Calculated properties

formula; symmetry; method; remark; result
rubidium silver chromium oxide (RbAgCrO4); P31c, no. 159; r²SCAN; -; "volume of the conventional unit cell (14 atoms) 256.3 Å³; volume per atom 18.31 Å³"
Mg2Hg4S2Te3Se; Cm, no. 8; MACE-MPA-0 (machine-learned potential); -; "volume of the conventional unit cell 752.8 Å³; number of formula units Z 2"
Ba-Mg-Pt-Al compound BaMg2PtAl; P4/mmm, no. 123; r²SCAN; -; volume of the conventional unit cell (Z = 1) 128.0 Å³
Sr3La3Ga2O10; Fmm2; MACE-MPA-0 (machine-learned potential); -; "volume of the conventional unit cell (Z = 4) 1070 Å³; volume per atom 14.86 Å³"
barium calcium lanthanum selenide (Ba2CaLaSe4); P2/m, no. 10; r2SCAN+rVV10; -; volume of the conventional unit cell (8 atoms) 248.1 Å³
C5As4; R3c, no. 161; rev-vdW-DF2; -; volume of the conventional unit cell (hexagonal axes, 54 atoms) 1112 Å³
NiAs-type TiSb; P63/mmc; rSCAN; -; "volume of the conventional unit cell (Z = 2) 87.62 Å³; volume per atom 21.90 Å³"
barium silver gold selenide (BaAgAuSe2); Cmme, no. 67; HSE06; -; "volume of the conventional unit cell 517.2 Å³; number of formula units Z 4"
TlInS2; Fd-3m; r2SCAN+rVV10; -; volume of the conventional unit cell (64 atoms) 1506 Å³
TlCo2O4; P2/m; r2SCAN+U; -; "volume of the conventional unit cell 90.51 Å³; number of atoms in the cell 7"
fcc nickel; -; PBE; -; volume of the conventional unit cell (4 atoms) 43.52 Å³
Th2Ni3S2; P21/m; r²SCAN; -; volume of the conventional unit cell (Z = 2) 256.2 Å³
platinum cadmium silicide (Pt5CdSi); P4/mmm, no. 123; HSE06; -; volume of the conventional unit cell (Z = 1) 110.5 Å³
wurtzite InN; P63mc; r²SCAN; -; volume of the conventional unit cell (4 atoms) 62.36 Å³
AlGa3Sb4; P-43m; PBE+D4; -; "volume of the conventional unit cell 231.5 Å³; number of formula units Z 1"
B2 MgLi; Pm-3m; LAK; -; "volume of the conventional unit cell 40.59 Å³; number of atoms in the cell 2; volume per atom 20.30 Å³"
vanadium lead oxide (V6Pb2O); P-3m1, no. 164; PBEsol; -; volume of the conventional unit cell (Z = 1) 128.4 Å³
cesium sodium selenide (CsNaSe); P4/nmm, no. 129; r2SCAN+rVV10; -; "volume of the conventional unit cell 196.6 Å³; number of atoms in the cell 6"
Th2BiO2I; P4mm, no. 99; MACE-MPA-0 (machine-learned potential); -; "volume of the conventional unit cell 135.1 Å³; number of formula units Z 1"
magnesium iridium zinc boride (MgIr5Zn2B2); Cmmm, no. 65; r²SCAN; -; "volume of the conventional unit cell 261.6 Å³; number of atoms in the cell 20; volume per atom 13.08 Å³"
MgPd2Ga; P4/mmm; TM; doubtful: it relaxed to a cell whose proportions differ from the given one's by over 8%; volume of the conventional unit cell (Z = 1) 58.91 Å³
BeGa2GeP4; I-42m, no. 121; r2SCAN+rVV10; -; volume of the conventional unit cell (16 atoms) 299.4 Å³
Ga2Al2PAs3; P-4m2; rev-vdW-DF2; -; "volume of the conventional unit cell 183.0 Å³; number of formula units Z 1; volume per atom 22.88 Å³"
ruthenium palladium silicide (RuPdSi); P4/nmm, no. 129; PBEsol; -; "volume of the conventional unit cell 85.96 Å³; number of formula units Z 2"